r²SCAN run on Y3Si in Pnma finished: net magnetization = 0.11 T, DOS spin polarization at E_F = 19 %
r2SCAN+rVV10 run on C10H10Br2Cl4CuN2 in #2 finished: net magnetization = 0.030 T
r²SCAN run on NiCe in #63 finished: net magnetization = 0.25 T, DOS spin polarization at E_F = 57 %
r²SCAN run on GaZnF6 in #148 finished: net magnetization = 0.13 T